First-principles data

- Co₂GaB (No. 15): DFT-r2SCAN (remark: the magnetic order is undecided) magnetic moment 0.00 μB/formula unit
- PdCrCl₆ (No. 146): r²SCAN+U (remark: the magnetic order is undecided) magnetic moment 2.0 μB/formula unit
- Mn₅Be₇ (No. 164): DFT-r2SCAN magnetic moment 0.00 μB/formula unit
- Au5Tl (P6/mmm): DFT-r2SCAN magnetic moment 0.00 μB/formula unit
- FeAlSn (No. 107): LAK (remark: doubtful: the run may have ended in a false, metastable or unconverged electronic or spin state; other calculations of this phase find no net moment) magnetic moment 1.17 μB/formula unit
- Lu₄HfMo₃O₁₄ (No. 148): r²SCAN+U (remark: the magnetic order is undecided) magnetic moment 6.00 μB/formula unit
- In₃AlP₄ (No. 121): HSEsol magnetic moment 0.00 μB/formula unit
- TiCo₂Al (No. 123): DFT-r2SCAN (remark: another spin order may be lower) magnetic moment 1.14 μB/formula unit
- LiAgF₄ (No. 14): r²SCAN+rVV10 magnetic moment 0.00 μB/formula unit
- MnCo₂Fe₉ (No. 123): DFT-HSE06 (remark: doubtful: the cell isn't fully relaxed; another spin order may be lower) magnetic moment 34.76 μB/formula unit
- double perovskite Sr₂CoTeO₆: DFT-r2SCAN magnetic moment 0.00 μB/formula unit
- Sc₃InHfN₅ (No. 160): DFT-r2SCAN magnetic moment 0.00 μB/formula unit
- Tl₄In₂Se₅ (No. 33): HSE06+D3 magnetic moment 0.00 μB/formula unit
- Hg₂Mn₂STe₃ (No. 47): GAM (remark: another spin order may be lower) magnetic moment 9.84 μB/formula unit
- strontium zinc oxysulfide (SrZnOS) (No. 24): r²SCANh magnetic moment 0.00 μB/formula unit
- CsCl-type SnSb (Pm-3m): DFT-r2SCAN magnetic moment 0.00 μB/formula unit
- Ag₄MnAuO₅ (No. 63): DFT-r2SCAN magnetic moment 0.00 μB/formula unit
- NaBeSb (P4/nmm): HSEsol magnetic moment 0.00 μB/formula unit
- ScGa₃N₄ (No. 8): DFT-r2SCAN magnetic moment 0.00 μB/formula unit
- Cr₂WNi₉ (No. 164): OFR2 (remark: another spin order may be lower) magnetic moment 6.28 μB/formula unit
- GeSb2Se5 (R-3m): r²SCAN+rVV10 magnetic moment 0.00 μB/formula unit
- BaNiIn2 (Cmcm): DFT-r2SCAN magnetic moment 0.00 μB/formula unit
- YPdAu (No. 63): DFT-r2SCAN magnetic moment 0.00 μB/formula unit
- VTiO₄ (No. 65): DFT (LDA) magnetic moment 1.00 μB/formula unit
- BaPb₃Bi₄ (No. 123): r²SCAN+rVV10 magnetic moment 0.00 μB/formula unit
- CrB-type scandium monosilicide (No. 63): DFT-PBE magnetic moment 0.00 μB/formula unit
- yttrium metaborate (YB₃O₆) (No. 1): DFT-r2SCAN magnetic moment 0.00 μB/formula unit
- Hf₅CoRu₄ (No. 123): DFT-r2SCAN magnetic moment 1.25 μB/formula unit
- IrBi2 (P21/c): DFT-PBE magnetic moment 0.00 μB/formula unit
- W2CoPtNi2 (P4mm): vdW-DF-cx (remark: another spin order may be lower) magnetic moment 1.49 μB/formula unit
- VH₄O₂Cl₂ (No. 12): DFT-HSE06 (remark: not the ground state) magnetic moment 3.00 μB/formula unit
- SrAlHO₂ (No. 46): DFT-r2SCAN magnetic moment 0.00 μB/formula unit